Calculated properties

BeNa2S2 in Ibam; r²SCAN+rVV10; unit-cell volume: 361.4 Å³; number of atoms in the cell: 20